CsNp(SO4)2 [P21/c] by r2SCAN => distance between the nearest sulfur and oxygen atoms 1.47 Å, distance between the nearest neptunium and oxygen atoms 2.46 Å, distance between the nearest cesium and oxygen atoms 3.13 Å
SrYAuSe3 [P21/m] by r2SCAN+rVV10 shifted to the HSE06 gap => refractive index at 589 nm at 27° to the c axis 2.87, refractive index at 589 nm for light polarized along b 2.91, refractive index for 589 nm light polarised at an angle of 12° to the a-axis 3.15
ZnCdTl2F6 [Fm-3m], on the lattice of Cs2CdZnF6 by PET-MAD-S 1.6 (machine-learned potential) => lowest ω_opt(Γ) (< 0 if imaginary) 27.47 cm⁻¹
In2Ag2Mg [Pmmn] by r2SCAN => formation energy -0.13 eV atom⁻¹
PbSrSiO4 [P2_12_12_1] by r2SCAN => strontium electric field gradient (Vzz) 5.81 ×10²¹ V/m², Sr-site field-gradient asymmetry parameter 0.17, Sr quadrupolar coupling constant CQ (absolute value) 42.9 MHz, maximum strontium nuclear quadrupole resonance (NQR) frequency 7.13 MHz, lead electric field gradient (Vzz) -27.8 ×10²¹ V/m², Pb-site field-gradient asymmetry parameter 0.49
MgCd2O3 [P-3m1], electrons by r2SCAN + SOC => Seebeck coefficient at 600 K and a carrier concentration of 1e+18 cm⁻³ -386 uV/K, Seebeck coefficient at 600 K and a carrier concentration of 1e+19 cm⁻³ -197 uV/K, Seebeck coefficient at 600 K and a carrier concentration of 1e+20 cm⁻³ -63 uV/K
Ag2HfF6 [P-62m] by r2SCAN => rms displacement of Ag along c at 298 K 0.164 Å, u_rms,⊥c(Ag, 298 K) 0.104 Å, rms displacement of Hf along c at 298 K 0.075 Å, u_rms,⊥c(Hf, 298 K) 0.085 Å, rms displacement of F along c at 298 K 0.114 Å, u_rms,⊥c(F, 298 K) 0.117 Å
Al2Zn2S2Se3 [P-3m1] by LDA => c33 56.28 GPa, c44 12.54 GPa, Poisson's ratio (Voigt–Reuss–Hill average) 0.275
Cs2Pa3NpO12 [R-3m] by r2SCAN => average volume per atom 20.2 Å3/atom
KHIF [Cm] by r2SCAN+rVV10 => average K Bader charge 0.86 e, average H Bader charge 0.67 e, average I Bader charge -0.74 e, average F Bader charge -0.79 e
BeHg3Te4 [I-42m] by r2SCAN+rVV10 => beryllium electric field gradient (Vzz) 0.00 ×10²¹ V/m², tellurium electric field gradient (Vzz) -4.88 ×10²¹ V/m², Te-site field-gradient asymmetry parameter 0.46
LaMg4Zn2 [Cmmm] by r2SCAN => interband imaginary permittivity ε″ at 3 eV 11, interband imaginary permittivity ε″ at 5 eV 3.2
ZnRb2SeS [P2_1/m] by r2SCAN+rVV10 => CBM effective mass 0.30 mₑ
K4FrI5 [Immm] by r2SCAN+rVV10 shifted to the HSE06 gap => lowest photon energy with direct absorption coefficient α_dir ≥ 1 μm⁻¹ 4.84 eV, calculated absorption onset relative to the band gap 0.03 eV, lowest photon energy with direct absorption coefficient α_dir ≥ 10 μm⁻¹ 5.62 eV, direct absorption coefficient at 589 nm 0.00 per μm, limiting efficiency of a 0.5-micrometre-thick solar cell based on the direct absorption spectrum 0.0 %
GaPt2Mg [P4/mmm] by PET-MAD-S 1.6 (machine-learned potential) => isotropic shear modulus μ (Hill approximation) 57.59 GPa, E_Hill 153.8 GPa, c11 227.0 GPa, c12 110.7 GPa, c13 129.8 GPa, c33 206.2 GPa
Li2HfF6 [P-31m], interstitial Hf by HSE06 => E(+2/+1) - E_VBM 7.53 eV, E_CBM - E(+2/+1) 2.37 eV
ScYLa14 [P4/mmm] by r2SCAN => average volume of lanthanum atoms by Bader partitioning 36.6 Å3, average volume of yttrium atoms by Bader partitioning 32.3 Å3, average volume of scandium atoms by Bader partitioning 29.7 Å3
CuAlCo5 [I4mm], +0.8% biaxial strain in the (001) plane by MACE-MPA-0 (machine-learned potential) => average volume per atom 11.4 Å3/atom
Cu2Fr2F7 [C2/m] by r2SCAN => density of states effective mass for electrons 6.4 mₑ, 300 K effective density of conduction-band states NC 4e+20 per cm³, E(next same-spin CB) − E(lowest CB) 4.87 eV, opposite-spin CB edge relative to the overall CB minimum 0.47 eV, effective mass (holes) 6.1 mₑ, hole DOS mass mdh 8.8 mₑ
Mg6Ir7Al16 [Fm-3m] by r2SCAN => plasma energy ħω_p 2.90 eV, Fermi-surface rms average of vF 3.51 ×10⁵ m/s, ρ0λ product 23.9 ×10⁻¹⁶ Ω m²
Cu2Ta [Immm] by PET-OMAD-S (machine-learned potential) (remark: without LO-TO splitting) => top zone-centre optical mode 208 cm⁻¹
AlIn3Sb4 [I-42m] by r2SCAN+rVV10 and r2SCAN (remark: signs depend on the cell's orientation) => piezoelectric charge coefficient d14 3.0 pC/N, piezoelectric charge coefficient d36 3.3 pC/N
AgK5O2S [P4/mmm], Sr substituting for Ag (Sr_Ag) by r2SCAN+rVV10 with HSE06 band edges => emission FWHM at 300 K for hole capture in charge state 0 0.39 eV
HfMgO3 [R3c] by r2SCAN => distance between the nearest hafnium and oxygen atoms 2.03 Å, distance between the nearest magnesium and oxygen atoms 2.05 Å
(101)-oriented VNbF6 surface [P-1], top layer half a plane of F, then F, from the bulk band edges by HSE06 => conduction band minimum below the vacuum level 3.81 eV
VCr3Ni12 [P4/mmm] by r2SCAN => average volume per atom 11.0 Å3/atom
TiPb9O11 [P4], holes in the valence band by HSE06 + SOC => maximum power factor per unit relaxation time (PF/τ) at 300 K 7.3 ×10¹⁰ W/(m K² s), maximum power factor per unit relaxation time (PF/τ) at 600 K 12 ×10¹⁰ W/(m K² s), maximum power factor per unit relaxation time (PF/τ) at 900 K 16 ×10¹⁰ W/(m K² s)
Ga4Co3Pt [R3] by PBEsol => net magnetization 0.14 Bohr magnetons per atom
HfPtPd2 [I4/mmm], (100) surface, 5.9 Å film by HSE12s => workfunction 4.26 eV
MnGeCl4 [C2/m] by HSE06 => net magnetization 0.83 Bohr magnetons per atom
Ba2NaO6Br [Fm-3m] by PBE0 => calculated band gap 3.29 eV
BaMgAuGa2 [Imm2] by r2SCAN => Mg quadrupolar coupling constant CQ (absolute value) 0.731 MHz, maximum magnesium nuclear quadrupole resonance (NQR) frequency 0.216 MHz